Computed values

ZnTe [F-43m], -1% biaxial strain in the (001) plane
functional: PBEsol
theoretical density: 5.797 g/cc
average nearest-neighbor distance ⟨dNN⟩: 2.619 Å
shortest Te–neighbor distance in the first coordination shell: 2.619 Å
longest center-to-vertex distance in the Te coordination polyhedron: 2.619 Å
lab value: unstrained ZnTe (zincblende, F-43m): density = 5.72 g/cm³ (300 K)

hexagonal Co3Mn3P4Y [P-6m2, no. 187]
functional: PBE
theoretical density: 6.90 g/cc
decomposition energy (negative if stable): 29 meV/atom
cohesive energy (E_coh): 4.87 eV atom⁻¹
DOS at EF: 0.81 per eV per atom

orthorhombic BaPbSe4Tl2 [I222, no. 23]
functional: r²SCAN+rVV10
theoretical density: 7.70 g/cc
decomposition energy (negative if stable): 38 meV/atom
cohesive energy (E_coh): 3.52 eV atom⁻¹

hexagonal AsCsZn [P63/mmc, no. 194]
functional: r²SCAN+rVV10
theoretical density: 5.03 g/cc
cohesive energy (E_coh): 2.41 eV atom⁻¹

monoclinic Ba3CaMoO7 [P21/m, no. 11]
functional: r2SCAN
theoretical density: 5.71 g/cc
cohesive energy (E_coh): 5.73 eV atom⁻¹

cubic tin selenide [Pm-3m, no. 221]
functional: HSEsol
theoretical density: 7.02 g/cc
decomposition energy (negative if stable): 297 meV/atom
lab value: SnSe (orthorhombic distorted rock salt, Pnma): density = 6.18 g/cm³ (300 K)

tetragonal Al5LiTi2 [I4/mmm, no. 139]
functional: r2SCAN
theoretical density: 3.20 g/cc
cohesive energy (E_coh): 3.99 eV atom⁻¹
DOS at EF: 0.329 per eV per atom

rhombohedral C5HfHoTa3 [R3m, no. 160]
functional: PBE
theoretical density: 12.92 g/cc
decomposition energy (negative if stable): -21 meV/atom
DOS at EF: 0.22 per eV per atom

monoclinic Ca4FeO5 [C2/m, no. 12]
functional: r²SCAN+U
theoretical density: 3.79 g/cc
decomposition energy (negative if stable): 37 meV/atom

orthorhombic BrCrTe [Pmmn, no. 59]
functional: r²SCAN+rVV10
theoretical density: 5.44 g/cc
decomposition energy (negative if stable): 27 meV/atom
cohesive energy (E_coh): 3.29 eV atom⁻¹
DOS at EF: 0.17 per eV per atom

tetragonal CoEuGe3 [I4mm, no. 107]
functional: PBE
theoretical density: 7.70 g/cc
decomposition energy (negative if stable): -70 meV/atom
cohesive energy (E_coh): 4.14 eV atom⁻¹
DOS at EF: 0.60 per eV per atom

KCuThSe3 [Cmcm]
functional: rev-vdW-DF2
theoretical density: 5.83 g/cc
decomposition energy (negative if stable): -44 meV/atom

trigonal HfN3NbZr [P3m1, no. 156]
functional: PBE
theoretical density: 9.690 g/cc
average nearest-neighbor distance ⟨dNN⟩: 2.242 Å
cell parameter a: 3.203 Å
lattice parameter c: 7.807 Å
average distance from Nb to its 6 nearest neighbors: 2.250 Å

tetragonal Ge3LaOs [I4mm, no. 107]
functional: r2SCAN
theoretical density: 9.00 g/cc
decomposition energy (negative if stable): -68 meV/atom
cohesive energy (E_coh): 5.30 eV atom⁻¹
DOS at EF: 0.38 per eV per atom

orthorhombic BaLu2O5Zn [Immm, no. 71]
functional: r2SCAN
theoretical density: 8.72 g/cc
decomposition energy (negative if stable): 45 meV/atom
cohesive energy (E_coh): 6.04 eV atom⁻¹

M'-lutetium tantalate [P2/c, no. 13]
functional: r2SCAN
theoretical density: 9.73 g/cc
decomposition energy (negative if stable): -63 meV/atom
cohesive energy (E_coh): 7.43 eV atom⁻¹
lab value: LuTaO4 (phase not stated): density = 9.75 g/cm³